Simulation summary

According to r2SCAN+rVV10, a film of Si2N2O(100) on Mg2PN3(100) has a shortest interatomic distance across the interface of 1.89 Å.

According to r2SCAN+rVV10, a film of NbP(103) on cubic C(100) has a shortest interatomic distance across the interface of 1.84 Å and an interface dipole potential step ΔV of -0.66 eV.

According to r2SCAN+rVV10, a film of CoGa(110) on NbFeSb(110), fit 2 has a shortest interatomic distance across the interface of 2.49 Å and an interface dipole potential step ΔV of 1.06 eV.

According to r2SCAN+rVV10, Fd-3m LaRu2(100) on Fm-3m SrTe(100) has a shortest interatomic distance across the interface of 2.68 Å and an interface dipole potential step ΔV of 0.83 eV.

According to r2SCAN+rVV10, a film of Cu(100) on ScN(100) has a shortest interatomic distance across the interface of 2.05 Å and an interface dipole potential step ΔV of 1.31 eV.

At the r2SCAN+rVV10 level, a film of Al(111) on TbVO4(100) shows a shortest interatomic distance across the interface of 1.84 Å and an interface dipole potential step ΔV of -0.495 eV.

According to r2SCAN+rVV10, C2/c Y2MoO6(100) on F-43m AlP(100) has a shortest interatomic distance across the interface of 1.67 Å.

At the r2SCAN+rVV10 level, a film of La2Zr2O7(110) on cubic PbTiO3(110) shows a shortest interatomic distance across the interface of 1.91 Å.

According to r2SCAN+rVV10, a film of TiSi(001) on Sr3SiO5(101) has a shortest interatomic distance across the interface of 1.73 Å and an interface dipole potential step ΔV of 2.10 eV.

According to r2SCAN+rVV10, a film of hexagonal Co(10-11) on CaO2(001) has a shortest interatomic distance across the interface of 1.83 Å and an interface dipole potential step ΔV of -0.65 eV.

At the r2SCAN+rVV10 level, a film of Pd(100) on TaON(111) shows a shortest interatomic distance across the interface of 2.04 Å and an interface dipole potential step ΔV of 0.0891 eV.

At the r2SCAN+rVV10 level, a film of MgGeP2(100) on MgGeAs2(100), fit 3 shows a shortest interatomic distance across the interface of 2.42 Å.

At the r2SCAN+rVV10 level, Fd-3m MgAl2O4(100) on P21/c NdS2(100) shows a shortest interatomic distance across the interface of 2.25 Å.

At the r2SCAN+rVV10 level, a film of HfMo2(111) on Ca5P3O12F(0001) shows a shortest interatomic distance across the interface of 2.14 Å and an interface dipole potential step ΔV of 1.33 eV.

According to r2SCAN+rVV10, P63/mmc WSe2(0001) on Pnma LaGaO3(110) has a shortest interatomic distance across the interface of 3.12 Å and an interface dipole potential step ΔV of 0.08 eV.

According to r2SCAN+rVV10, Pm-3m FeNi3(100) on I222 Ag2BaSnS4(001) has a shortest interatomic distance across the interface of 2.14 Å and an interface dipole potential step ΔV of -0.0266 eV.